Crystal; Space group; Theory; Result
CrMo4Ta3; P4/mmm, tetragonal; DFT (r2SCAN); "ΔE_hull 100 meV per atom; cohesive energy 6.31 eV/atom; DOS(E_F) 0.48 per eV per atom; bare Sommerfeld coefficient 9.12 mJ/(mol K²); theoretical density 12.77 g/cm^3; formation energy with SOC -0.081 eV/atom"
HfSe5; Cmcm, orthorhombic; r²SCAN+rVV10; "ΔE_hull 29 meV per atom; cohesive energy 4.12 eV/atom; DOS(E_F) 0.004 per eV per atom; bare Sommerfeld coefficient 0.054 mJ/(mol K²); theoretical density 6.10 g/cm^3; formation energy with SOC -0.751 eV/atom"
InTa3Se6; P63/mcm; r²SCAN+rVV10; "ΔE_hull 4 meV per atom; cohesive energy 5.25 eV/atom; DOS(E_F) 0.49 per eV per atom; bare Sommerfeld coefficient 11.6 mJ/(mol K²); theoretical density 7.56 g/cm^3; formation energy with SOC -0.855 eV/atom"
Cu2Zr3; I4/mmm, tetragonal; DFT (r2SCAN); "ΔE_hull 64 meV per atom; cohesive energy 5.05 eV/atom; DOS(E_F) 0.72 per eV per atom; bare Sommerfeld coefficient 8.45 mJ/(mol K²); theoretical density 7.21 g/cm^3"
Mn2SnTe4; Pnma; r²SCAN+rVV10; "ΔE_hull 55 meV per atom; cohesive energy 3.28 eV/atom; DOS(E_F) 0.06 per eV per atom; bare Sommerfeld coefficient 0.98 mJ/(mol K²); theoretical density 5.78 g/cm^3; formation energy with SOC -0.357 eV/atom"
Ta2TiB2; P4/mbm, tetragonal; DFT (r2SCAN); "ΔE_hull 2 meV per atom; cohesive energy 7.33 eV/atom; DOS(E_F) 0.58 per eV per atom; bare Sommerfeld coefficient 6.80 mJ/(mol K²); theoretical density 11.79 g/cm^3; formation energy with SOC -0.733 eV/atom"
InRhHf2; P4/mmm, tetragonal; DFT (r2SCAN); "ΔE_hull 104 meV per atom; cohesive energy 5.66 eV/atom; DOS(E_F) 0.67 per eV per atom; bare Sommerfeld coefficient 6.32 mJ/(mol K²); theoretical density 12.35 g/cm^3; formation energy with SOC -0.522 eV/atom"
NiLuGe2; Immm, orthorhombic; DFT (r2SCAN); "ΔE_hull 0.0 meV per atom; cohesive energy 4.85 eV/atom; DOS(E_F) 0.34 per eV per atom; bare Sommerfeld coefficient 3.20 mJ/(mol K²); theoretical density 9.35 g/cm^3"